Calculated properties

- eulytine (Bi4Si3O12): DFT-r2SCAN mean phonon frequency (Bi) 110 cm-1, mean phonon frequency (Si) 580 cm-1, mean phonon frequency (O) 449 cm-1